First-principles data

Task: estimate the r2SCAN+rVV10 result for Fm-3m Al(111)/P3₁21 GeO₂(10-11) (remark: this method failed a lab check: work of separation).
Answer: work of separation 1.51 J/m^2

Task: estimate the r2SCAN result for MnNi₉Sn₂ (P4/mmm, no. 123).
Answer: average volume per atom 12.1 Å³ per atom

Task: estimate the r2SCAN result for La₂PdSn₃ (Cm, no. 8).
Answer: mean La Bader volume 24.5 Å^3, mean Pd Bader volume 24.5 Å^3 and mean Sn Bader volume 29.0 Å^3

Q: What does r2SCAN give for Fe₅Si (P-3m1, no. 164)?
A: The compression modulus is 175 GPa.

Q: What does DD-RSH-CAM give for the Bi_Se defect in Na₃NbS₂Se₂ (Fmm2, no. 42) (1-in-8 replacement)?
A: The calculated E_gap (HOMO-LUMO) is 1.179 eV, the net spin magnetization integrated over the cell is 1 μ_B and the highest spin moment of any atom is 0.336 μ_B.

Task: estimate the r2SCAN result for Ag₅Zn₆Al (Immm, no. 71).
Answer: ρλ product along the least favorable axis 11.4 ×10⁻¹⁶ Ω m²

Task: estimate the SOGGA11 result for Mg₆ZrSc₇ (Amm2, no. 38).
Answer: near-Fermi-level density of states (DOS, window half-width ≈ 0.4 eV) 1.171 states/eV per atom and formation energy referenced to the I4/mmm phases of Mg₃Zr₄ and Mg₃Sc₄ -2.166 meV per atom

Q: What does HSE06 give for defect chalcopyrite CdGa2Te4 (I-4)?
A: The calculated minimum direct band gap is 2.02 eV and the calculated Eg^SOC is 1.71 eV.

Task: estimate the r2SCAN result for Sr₄PdIr₂O₉ (P1, no. 1).
Answer: calculated smallest direct gap including spin–orbit coupling (SOC) 0.66 eV

Task: estimate the r2SCAN result for the SrCu₂S₂(103) surface (I4₁/amd, no. 141).
Answer: surface formation energy 0.52 J/m^2

Q: What does r2SCAN+rVV10 give for Pb₃SbCl₃ (P2₁/m, no. 11)?
A: The energy above the convex hull is 58 meV per atom, the cohesive energy of the solid is 3.19 eV/atom, the theoretical density is 6.23 g/cc and the formation energy per atom including spin-orbit coupling is -0.816 eV/atom.

Q: What does sX-LDA give for GeBiSbSe₄ (Pm, no. 6) (ordered, space group Pm, 56% unlike pairs) (remark: doubtful: it includes the strain energy of another functional's geometry)?
A: The configurational energy relative to the ordered Pm structure containing 67% unlike pairs is -3.497 meV per atom.